Task: estimate the DFT (PBEsol) result for Cs3K2AuP2 (R-3m).
Answer: formation energy per atom -0.35 eV/atom

Q: What does OFR2 give for HfAg (P4/nmm)?
A: The formation energy per atom is -0.13 eV/atom.

Task: estimate the DFT (PBEsol) result for Ag3 Cu3 Sn2 (P2_1/m) ((2+2) SL).
Answer: formation energy per atom 0.01 eV/atom

Task: estimate the DFT (r2SCAN) result for Cu2 K1 Na1 Se2 (P-3m1).
Answer: formation energy per atom -0.78 eV/atom

Task: estimate the OFR2 result for Ru3Co4Sn2 (P-3m1) (remark: not the ground state; doubtful: it includes the strain energy of another functional's geometry).
Answer: formation energy per atom 0.26 eV/atom

Task: estimate the DFT (r2SCAN) result for At1 Cs1 O3 (R3m).
Answer: formation energy per atom -0.97 eV/atom

Task: estimate the vdW-DF3-opt2 result for RbPb2I4Br (I4/mcm).
Answer: formation energy per atom -0.93 eV/atom

Task: estimate the r2SCAN+rVV10 result for C17H16N4 (Pc).
Answer: formation energy per atom 0.05 eV/atom

Task: estimate the DFT (LDA) result for Ag2 Ge2 La1 Sr1 (P-3m1) (remark: doubtful: it includes the strain energy of another functional's geometry).
Answer: formation energy per atom -0.55 eV/atom

Task: estimate the DFT (r2SCAN) result for Ag1 Cu2 Pt1 (P2/c) ((2+2) SL).
Answer: formation energy per atom 0.00 eV/atom

Task: estimate the DFT (r2SCAN) result for Ag1 Au2 Hf1 (Pmmn).
Answer: formation energy per atom -0.40 eV/atom

Task: estimate the DFT (r2SCAN) result for Ti3Al2O (P4132).
Answer: formation energy per atom -1.29 eV/atom

Task: estimate the DFT (r2SCAN) result for La3 Mg2 Zn7 (R-3m).
Answer: formation energy per atom -0.29 eV/atom

Q: What does SOGGA give for Ag1 Au1 Pt3 (Cm) (remark: doubtful: it includes the strain energy of another functional's geometry)?
A: The formation energy per atom is 0.00 eV/atom.

Q: What does DFT (r2SCAN) give for Li7 O16 W5 (Cm)?
A: The formation energy per atom is -2.28 eV/atom.

Q: What does r2SCAN+rVV10 give for Si2C2H3Cl5 (P-1)?
A: The formation energy per atom is -0.88 eV/atom.